At the GGA-PBEsol level, PdSmKO₃ (space group No. 12) (remark: other calculations of this phase find no net moment) shows a magnetic moment per formula unit of 5.00 μB.

At the r²SCAN level, Be₇CuOs₂Si₂ (space group No. 160) shows a net moment of 0.00 μB per formula unit.

According to PBEsol+SOC, GaRu₂Mn (space group No. 166) has a total magnetic moment per formula unit of 0.00 μB.

According to r²SCAN, CuMg₃Li₃ (space group No. 160) has a magnetic moment of 0.00 μB/formula unit.